* orthorhombic Ca2SnO4 [Pbam], Sn self-interstitial, in the growth that favours it most: r2SCAN with HSE06 band edges (remark: further charges may be stable) ΔHf (EF = E_VBM + Eg/2) 3.34 eV